Cu2NiSi (#119); r2SCAN; bulk modulus 192 GPa